AuRh3La2Sb4 (P-4m2, tetragonal)
functional: r2SCAN
atomic volume: 22.4 Å^3/atom

AgCuSn2 (P4/mmm)
functional: PET-MAD-S 1.6 (machine-learned potential)
atomic volume: 20.0 Å^3/atom

CsMg3CdP3 (Pmm2)
functional: MACE-MPA-0 (machine-learned potential)
atomic volume: 25.6 Å^3/atom

Pd3NbMg2 (P4/mmm, tetragonal)
functional: PBEsol
atomic volume: 15.5 Å^3/atom

Sc7Ge2Te2 (Imm2, orthorhombic)
functional: r2SCAN
atomic volume: 22.4 Å^3/atom

Cu2GeTeS2 (Cc)
functional: r2SCAN
atomic volume: 20.9 Å^3/atom

PdAg5 (P2/m)
functional: MACE-MPA-0 (machine-learned potential)
atomic volume: 17.5 Å^3/atom

Cd2FeHgTe4 (Pmm2), +1.5% uniaxial strain along [010]
functional: PET-OMat-S (machine-learned potential)
atomic volume: 34.6 Å^3/atom